First-principles data

| formula | space group | method | result |
|---|---|---|---|
| MoNbMg₂O₆ | R3 | r²SCAN+U | root-mean-square displacement of Mg along one axis at 0 K 0.051 angstrom; root-mean-square displacement of Nb along one axis at 0 K 0.031 angstrom; root-mean-square displacement of Mo along one axis at 0 K 0.031 angstrom; root-mean-square displacement of O along one axis at 0 K 0.054 angstrom |
| zinc-blende MnSe | - | DFT (r2SCAN) | root-mean-square displacement of Mn along one axis at 0 K 0.053 angstrom; root-mean-square displacement of Se along one axis at 0 K 0.047 angstrom |